First-principles data

| Compound | Space group | Case | Functional | Remark | Result |
|---|---|---|---|---|---|
| orthorhombic CuSc2Si | Amm2 | - | r²SCAN | - | Vzz at the Cu nucleus 2.87 ×10²¹ V/m²; (Vxx − Vyy)/Vzz at the Cu site 0.32; Cu quadrupolar coupling constant CQ (absolute value) 15.3 MHz; highest pure quadrupole resonance frequency of copper 7.76 MHz; Vzz at the Si nucleus -0.41 ×10²¹ V/m²; (Vxx − Vyy)/Vzz at the Si site 0.47 |
| Ho3CuSiS7 | P63 | at 300 K | r²SCAN | - | phonon frequency at which cumulative κ_lat reaches 50% of the total 38 cm^-1; phonon frequency at which cumulative κ_lat reaches 90% of the total 89 cm^-1 |
| tetragonal Al5GaAg | P4/mmm | - | GGA-PBEsol | - | wavenumber of the lowest-lying optical phonon at the Brillouin zone centre (negative if imaginary) 75.17 cm^-1; basal-plane resistivity due to electron-phonon scattering at 300 K 8.302 μΩ cm; phonon-induced electrical resistivity in the c direction at 300 K 12.00 μΩ cm; e-ph coupling constant 0.745; average distance an electron travels between collisions at 300 K 8.072 nm |
| orthorhombic CoGe2 | Cmce | - | r²SCAN | - | wavelength of the reflectance dip 630 nm; reflectivity at the dip 42 % |
| vertical CH/BiClTe heterostructure of monolayers | - | - | HSE06 with r²SCAN's spin-orbit shift | - | calculated energy gap of the bottom layer 1.54 eV; calculated energy gap of the top layer 4.32 eV |
| monoclinic TaTbO4 | P2/c | 300 K | r²SCAN | - | phonon thermal conductivity 7.3 W m-1 K-1; phonon thermal conductivity of the isotopically pure crystal 7.3 W m-1 K-1; lattice thermal conductivity κL for 100 nm grains 4.9 W m-1 K-1; lattice thermal diffusivity 2.9 mm²/s; CV/V 2.55 MJ/(m³ K); heat-capacity-weighted anharmonic linewidth (% of frequency) 1.8 |
| orthorhombic SnO | Pbcm | - | r²SCAN+rVV10 | has imaginary modes; without LO-TO splitting | ω_max(Γ) 486 cm^-1 |
| amorphous Si27Al21Te52 oxide | - | - | r²SCAN+rVV10 | a learned potential made the glass; this method failed its lab check; its conductivities tend to be low | thermal conductivity (Allen-Feldman, 300 K) 0.533 W m-1 K-1; thermal diffusivity (300 K) 0.275 mm²/s |
| Mg2Hg4Se4TeS | Cm | - | GGA-PBEsol | - | average distance from the Hg site to its 4 nearest neighbors 2.668 angstrom |
| tetragonal MoSi2(101) on top of rhombohedral CaCN2(01-12) | - | - | r²SCAN+rVV10 | this method failed a lab check: work of separation | work of separation per unit area 0.79 J m⁻² |
| monoclinic V2ZnBaO7 | P21/c | electrons | HSE06 with spin–orbit coupling | The electrons are so heavy that they may hop rather than move in bands, which the calculation assumes | Seebeck coefficient at 300 K and a carrier concentration of 1e+18 cm⁻³ -744 μV/K; Seebeck coefficient at 300 K and a carrier concentration of 1e+19 cm⁻³ -546 μV/K; Seebeck coefficient at 300 K and a carrier concentration of 1e+20 cm⁻³ -348 μV/K; Seebeck coefficient at 300 K and a carrier concentration of 1e+21 cm⁻³ -152 μV/K |
| hexagonal Sc4CuC2Bi | P-6m2 | - | r²SCAN | - | Vzz at the Bi nucleus -82.6 ×10²¹ V/m²; (Vxx − Vyy)/Vzz at the Bi site 0.00; Bi quadrupolar coupling constant CQ (absolute value) 843 MHz; highest pure quadrupole resonance frequency of bismuth 140 MHz |